Formula  Symmetry  Method  Result
Rb5SbO5  C2, no. 5  r2SCAN  m*h,∥c 2.1 m0
WMoSe4  P-6m2  r2SCAN+rVV10  in-plane (ab) hole effective mass 0.82 m0; m*h,∥c 1.2 m0
NaHF2  I4/mcm  r2SCAN  in-plane (ab) hole effective mass 2.9 m0
Co2(TeO3)F2  Pnma, no. 62  r2SCAN+U  b-axis hole effective mass 3.9 m0; a-axis hole effective mass 9.7 m0; m*h,∥c 12 m0
BaNiTeO6  P312, no. 149  r2SCAN+U  in-plane (ab) hole effective mass 7.9 m0; m*h,∥c 5.8 m0
Na10O3Br4  I4/mmm, no. 139  r2SCAN  in-plane (ab) hole effective mass 4.8 m0
KPmIn2I6  R3, no. 146  r2SCAN+rVV10  in-plane (ab) hole effective mass 0.85 m0; m*h,∥c 1.8 m0
Cs2Cd2AsP  P4mm, no. 99  r2SCAN+rVV10  in-plane (ab) hole effective mass 0.36 m0; m*h,∥c 4.2 m0
RbMnFeCl5  C2/c, no. 15  r2SCAN+U+rVV10  effective mass of holes at 9° to the c-axis 4.9 m0; b-axis hole effective mass 5.2 m0; effective mass of holes at 9° to the bc-plane normal 10 m0
calcium orthostannate  Pccn, no. 56  r2SCAN  b-axis hole effective mass 3.4 m0; a-axis hole effective mass 4.1 m0; m*h,∥c 14 m0
NaUSb2S6  R3, no. 146  r2SCAN+rVV10  in-plane (ab) hole effective mass 14 m0; m*h,∥c 50 m0
ScInSeS  R3m  r2SCAN  in-plane (ab) hole effective mass 0.86 m0; m*h,∥c 0.16 m0
La3MnInS7  P63  r2SCAN  in-plane (ab) hole effective mass 3.5 m0; m*h,∥c 3.2 m0
CuScSnSeS2  Cmcm, no. 63  r2SCAN  b-axis hole effective mass 0.73 m0; a-axis hole effective mass 0.78 m0; m*h,∥c 4.0 m0
Tl3ScU2Se6  C2/m, no. 12  r2SCAN+rVV10  b-axis hole effective mass 8.5 m0; effective mass of holes at 7° to the bc-plane normal 12 m0; effective mass of holes at 7° to the c-axis 37 m0
Li2Cr3NbO8  P6_3mc, no. 186  r2SCAN+U  in-plane (ab) hole effective mass 9.3 m0
K6V3Cl14  P3, no. 143  r2SCAN+U+rVV10  m*h,∥c 18 m0
TmScO2Te  P21/m  r2SCAN  b-axis hole effective mass 0.20 m0; m* of holes at 2° from the normal to (001) 1.5 m0; mh* (2° from a) 10 m0
H9Si3N  P-1  r2SCAN+rVV10  hole effective mass along a direction 14° from [1−10] 1.5 m0; effective mass of holes at 15° to the c-axis 2.4 m0; effective mass of holes at 18° to the bc-plane normal 6.0 m0
C5H9O4PS  Pna2_1, no. 33  r2SCAN+rVV10  m*h,∥c 6.2 m0; a-axis hole effective mass 36 m0; b-axis hole effective mass 48 m0
GdCrVO6  Cc, no. 9  r2SCAN+U  effective mass of holes at 18° to the c-axis 6.0 m0; effective mass of holes at 18° to the bc-plane normal 7.2 m0; b-axis hole effective mass 23 m0
CaLa4Cu6S10  P-1, no. 2  r2SCAN  hole effective mass along a direction 4° from [10−1] 0.58 m0; hole effective mass along a direction 19° from [101] 1.3 m0; b-axis hole effective mass 1.9 m0
Y14Ge4O29F5  P1, no. 1  r2SCAN  a-axis hole effective mass 2.3 m0
AgZrCl5  C2/c, no. 15  r2SCAN+rVV10  effective mass of holes at 2° to the bc-plane normal 3.8 m0; b-axis hole effective mass 10 m0; effective mass of holes at 2° to the c-axis 16 m0